Calculated properties

With DFT (r2SCAN), we obtain for La2CuAu2(31-3) (space group C2/m) a surface energy γ of 0.94 J/m².